DFT results

SnPtS₄ (P2/m)
functional: r2SCAN+rVV10
conduction-band effective mass: 0.60 m_0

Rh₅GeSi₂ (P2/m)
functional: r2SCAN
surface energy of the most stable facet and termination: 1.57 J/m²
work function of the most stable termination of the lowest-energy surface: 4.82 eV

CuIr₂Ru (P4/mmm), 99Ru Mössbauer spectroscopy
functional: r2SCAN
Ru Mössbauer shift δ (w.r.t. Ru metal): -0.07 mm/s
eQV_zz(Ru): -0.21 mm/s
EFG Vzz (Ru): -2.73 ×10²¹ V/m²
asymmetry parameter η of the Ru EFG tensor: 0.00

rhombohedral KNbO3 (R3m), +4.5% uniaxial strain along [11-20], other dimensions held
functional: HSE06
theoretical Eg (direct): 4.822 eV

Ag₅AtF₄ (C2/m)
functional: r2SCAN
cell volume per atom: 17 Å3/atom

BeZn₃S₄ (I4̄2m), zinc-on-sulfur antisite defect, Δμ at the growth limit of lowest defect ΔHf
functional: r2SCAN with HSE06 band edges
midgap formation energy: 3.19 eV

BiTl₃Cl₆ (P4₂/m), negative charge carriers (e⁻)
functional: r2SCAN+SOC
maximum PF/τ at 300 K: 5.8 ×10¹⁰ W/(m K² s)
maximum PF/τ at 600 K: 12 ×10¹⁰ W/(m K² s)
maximum PF/τ at 900 K: 15 ×10¹⁰ W/(m K² s)

Cd2Sn3O8 (C2/m), at 6 GPa
functional: r2SCAN
lowest optical-branch frequency at the BZ center (negative for an imaginary mode): 101.6 1/cm
orientationally averaged electronic relative permittivity εr,∞: 3.938
directionally averaged long-wavelength refractive index: 1.984

CoSc₇Cl₁₂ (R3̄), calcium-for-scandium substitution (next to 5 Cl and 1 Co), 1 in every 14 substituted
functional: PBEsol
energy of substitution: -0.1 eV

CrFeCuO₄ (P4₁22)
functional: r2SCAN+U
bulk modulus B: 177 GPa

IrBi₂NaO₆ (P2₁/c), 193Ir Mössbauer spectroscopy
functional: r2SCAN
Ir Mössbauer shift δ (w.r.t. Ir metal): -0.10 mm/s

Bi₂Pb₅Te₈ (C2/m), (100) face
functional: r2SCAN+rVV10
E_surf: 0.3 J/m²

Cu₂SrO₄ (I4₁/a), missing oxygen atom
functional: HSE06
remark: further charges may be stable
E(1+/0) - E_VBM: 1.10 eV
donor ionization energy (1+/0): 1.21 eV

HgMg₄S₅ (I4/m)
functional: HSE06
theoretical band gap: 1.5 eV

LuIrZn4 (F-43m)
functional: r2SCAN
Zn–Zn nearest-neighbor distance: 2.49 Å
minimum iridium–zinc bond distance d_min: 2.93 Å
minimum lutetium–zinc bond distance d_min: 2.94 Å

RhCr₂Ag₂S₆ (C2/m)
functional: r2SCAN
elastic constant C44: 3.0 GPa
elastic constant C55: 3.9 GPa
elastic constant C66: 31.3 GPa
elastic constant C15: 3.3 GPa
elastic constant C25: 3.6 GPa
elastic constant C35: 14.7 GPa